Crystal, Space group, Functional, Result
triclinic MgCoSb6, P-1, "PET-MAD, harmonic, on a structure that the potential relaxed and DFT didn't", "lowest zone-center optical phonon frequency (MLIP, imaginary shown as negative) 14 1/cm; maximum phonon frequency at Γ from a machine-learned interatomic potential (no NAC) 325 1/cm; lowest phonon frequency at cell-doubling wavevectors from a machine-learning potential (negative if imaginary) 6 1/cm; frequency of the most unstable phonon mode with a machine-learned interatomic potential (negative, or 0 if all modes are stable) 0 1/cm; maximum phonon frequency (machine-learning potential) 326 1/cm; average phonon frequency from a machine-learning interatomic potential 136 1/cm"
tetragonal Ca4MnO5, I4/m, "a learned potential, harmonic, on a structure that the potential relaxed and DFT didn't", "lowest zone-center optical phonon frequency (MLIP, imaginary shown as negative) 83 1/cm; maximum phonon frequency at Γ from a machine-learned interatomic potential (no NAC) 444 1/cm; lowest phonon frequency at cell-doubling wavevectors from a machine-learning potential (negative if imaginary) 77 1/cm; frequency of the most unstable phonon mode with a machine-learned interatomic potential (negative, or 0 if all modes are stable) 0 1/cm; maximum phonon frequency (machine-learning potential) 569 1/cm; average phonon frequency from a machine-learning interatomic potential 297 1/cm"
monoclinic SrMn(CO3)2, P2_1/m, "PET-OMat, harmonic, on a structure that the potential relaxed and DFT didn't", "lowest zone-center optical phonon frequency (MLIP, imaginary shown as negative) -94 1/cm; maximum phonon frequency at Γ from a machine-learned interatomic potential (no NAC) 1534 1/cm; lowest phonon frequency at cell-doubling wavevectors from a machine-learning potential (negative if imaginary) -95 1/cm; frequency of the most unstable phonon mode with a machine-learned interatomic potential (negative, or 0 if all modes are stable) -95 1/cm; maximum phonon frequency (machine-learning potential) 1597 1/cm"
Na6Cu3P4O16, I-43d, "a learned potential, harmonic, on a structure that the potential relaxed and DFT didn't", "lowest zone-center optical phonon frequency (MLIP, imaginary shown as negative) 62 1/cm; maximum phonon frequency at Γ from a machine-learned interatomic potential (no NAC) 1158 1/cm; lowest phonon frequency at cell-doubling wavevectors from a machine-learning potential (negative if imaginary) 51 1/cm; frequency of the most unstable phonon mode with a machine-learned interatomic potential (negative, or 0 if all modes are stable) 0 1/cm; maximum phonon frequency (machine-learning potential) 1160 1/cm; average phonon frequency from a machine-learning interatomic potential 434 1/cm"
La3Ni2In7, Cmmm, "a learned potential, harmonic, on a structure that the potential relaxed and DFT didn't", "lowest zone-center optical phonon frequency (MLIP, imaginary shown as negative) 33 1/cm; maximum phonon frequency at Γ from a machine-learned interatomic potential (no NAC) 222 1/cm; lowest phonon frequency at cell-doubling wavevectors from a machine-learning potential (negative if imaginary) 20 1/cm; frequency of the most unstable phonon mode with a machine-learned interatomic potential (negative, or 0 if all modes are stable) 0 1/cm; maximum phonon frequency (machine-learning potential) 233 1/cm; average phonon frequency from a machine-learning interatomic potential 113 1/cm"
rhombohedral ordered Na4.5Li1.5Fe3P4O16, R3, "a learned potential, harmonic, on a structure that the potential relaxed and DFT didn't", "lowest zone-center optical phonon frequency (MLIP, imaginary shown as negative) 52 1/cm; maximum phonon frequency at Γ from a machine-learned interatomic potential (no NAC) 1148 1/cm; maximum phonon frequency (machine-learning potential) 1149 1/cm"